At the HSE06 with spin–orbit coupling level, NbOI3 in C2, No. 5 shows an intrinsic σ/τ at 900 K of 0.0021 ×10¹⁸ per Ω m s.

According to RPBE, the (001) surface of Nb3Se2 in I4/mmm has a RPBE-calculated hydrogen adsorption energy ΔE_H* of 0.67 eV, a RPBE-calculated oxygen adsorption energy ΔE_O* of 1.89 eV and a hydrogen adsorption energy minus oxygen adsorption energy calculated with the RPBE functional of -1.22 eV.

According to r2SCAN+rVV10, a film of body-centered cubic lithium(111) on cubic iridium(111), fit 2 has an ideal work of separation of 3.29 J/m², a closest atomic contact across the interface of 2.55 Å and a work function of Li minus that of Ir of -2.72 eV.

At the r2SCAN level, Na3POS3 in Cmc2_1, No. 36 shows an electron effective mass along b of 0.46 m₀, an electron effective mass along a of 0.47 m₀ and a c-axis electron effective mass of 2.2 m₀.

According to r2SCAN, Cu4Sn2S5 in R-3m has a mean imaginary part of the interband dielectric function from 800 to 2500 nm of 13.

At the r2SCAN+rVV10 level, C15H14BrN3O4 in P21 shows a computed smallest direct band-gap energy Eg,dir of 2.43 eV.

According to r2SCAN, K2Pt(NO2)4Cl2 in P2_1/c, No. 14 has a bulk modulus K of 16 GPa.

At the r2SCAN+rVV10 with HSE06 band edges level, Mn_Al in Al4SbAs3 in P-43m, No. 215 shows an E(0/−1) - E_VBM of 0.62 eV and an E_CBM - E(0/−1) of 0.74 eV.

According to r2SCAN+rVV10, Hf3Se2 in I4/mmm, No. 139 has a L* value of 67, an a* (CIELAB colour) of 5, a b* coordinate in CIELAB colour space of 2 and a C* (CIELAB color) of 5.

According to PBEsol+SOC, BaIrGeO6 in P312, No. 149 (remark: not the ground state) has a net magnetization of 0.2 μB per atom.

At the PET-OMat-S (machine-learned potential) level, Ga4Al2P3As3 in P-4m2 (+1.5% uniaxial strain along [100]) shows a cell volume per atom of 22 A^3/atom.

According to r2SCAN, ZrTi3Sb2P2 in P3m1 has a bulk modulus K of 120 GPa.

According to LDA, SnO in Pca2_1, No. 29 has a computed VBM–CBM gap of 1.6 eV. As measured, SnO (P4/nmm) has a band gap of 0.7 eV (indirect, optical absorption).

According to r2SCAN, Sr3La4O9 in Cc, No. 9 has a lattice thermal conductivity along the a axis at 300 K from the Boltzmann transport equation with r2SCAN of 2.44 W/(m·K), a κL along b at 300 K (r2SCAN, phonon BTE) of 2.43 W/(m·K), a lattice thermal conductivity κL in the c direction at 300 K from the phonon BTE with the r2SCAN functional of 2.39 W/(m·K), a thermal-conductivity-weighted median phonon mean free path at 300 K from r2SCAN BTE calculations of 23.6 nm, an average LTC at 300 K excluding isotope scattering, from r2SCAN Boltzmann transport calculations of 2.41 W/(m·K) and a four-phonon (4ph) share of scattering among the phonons responsible for heat transport at 300 K from the Peierls–Boltzmann equation in r2SCAN of 7.5 %.

According to HSE06 with spin–orbit coupling, conduction-band electrons in MgBeTe2 in Pmn2_1, No. 31 has a S (900 K, doping 1e+18 cm⁻³) of -580 μV K⁻¹, a S (900 K, doping 1e+19 cm⁻³) of -385 μV K⁻¹, a S (900 K, doping 1e+20 cm⁻³) of -210 μV K⁻¹ and a S (900 K, doping 1e+21 cm⁻³) of -82 μV K⁻¹.

According to r2SCAN, IrAuZn2 in P4/mmm, No. 123 has a mean imaginary part of the interband dielectric function from 800 to 2500 nm of 29.

At the r2SCAN level, RhSb on top of SiGe(001) shows an interface energy per unit area of 0.55 J/m².

According to r2SCAN, CeFe9Si4 in I4/mcm, No. 140 has a worst-axis ρ0λ of 22.7 ×10⁻¹⁶ Ω m² and a spin polarization of the current of 76 %.

According to HSE06@PBE, wurtzite CdS in P6_3mc, No. 186 ((10-10)-plane biaxial strain: -1%) has a computed VBM–CBM gap of 2.1 eV. Experimentally, unstrained CdS (wurtzite, P63mc) has a band gap of 2.42 eV (at Γ).

According to r2SCAN, Ga4SnSb2Se in I-4 has a rigidity modulus of 31 GPa and a Young's modulus of 77 GPa.

According to r2SCAN+rVV10, amorphous In-Mg-O (cation ratio In:Mg = 91:9) (remark: a learned potential made the glass; this method failed its lab check; its conductivities tend to be low) has an Allen-Feldman thermal conductivity at 600 K of 0.906 W/(m·K).

At the PET-OMat-S (machine-learned potential) level, W2SiP in P4mm, No. 99 shows a minimum optical phonon frequency ω_min at the Γ point (imaginary modes negative) of 141.8 1/cm.

According to HSE06, C6H4Cu2N4S2 in P21/c has a computed smallest direct band-gap energy Eg,dir of 2.08 eV and a bandgap calculated with spin–orbit coupling (SOC) of 2.05 eV.

According to MS1, LaPdGe in P6_3/mmc, No. 194 (remark: doubtful: it includes the strain energy of another functional's geometry) has a heat of formation of -1.0 eV/atom.